Calculations on Sm2ReO5 in P4/n with HSE06 hybrid DFT yield a high-frequency relative permittivity of 4.69, a refractive index (RI) of 2.17, an optical anisotropy Δn of 0.027, a below-bandgap Fresnel reflectance of 0.136 and an electronic contribution to the polarizability of 14.1 Å³ per formula unit.